Calculated properties

- amorphous Ge₀.₂₈Sb₀.₁₆Te₀.₂₉Se₀.₂₇: r2SCAN+rVV10 (remark: a learned potential made the glass; its conductivities tend to be high) Cahill-Pohl minimum thermal conductivity at 300 K 0.27 W/mK, Cahill-Pohl minimum thermal conductivity at high temperature 0.28 W/mK, v_L 2.35 km s⁻¹, v_T 1.29 km s⁻¹
- amorphous Ge18Te44Se38: r2SCAN+rVV10 (remark: a learned potential made the glass; its conductivities tend to be high) Cahill-Pohl minimum thermal conductivity at 300 K 0.24 W/mK, Cahill-Pohl minimum thermal conductivity at high temperature 0.24 W/mK, v_L 2.16 km s⁻¹, v_T 1.16 km s⁻¹